## trigonal La2InGaC2O2 [P3m1, No. 156]
DFT-PBEsol results
volume of the unit cell: 130.3 Å³
number of formula units Z: 1
volume per atom: 16.29 Å³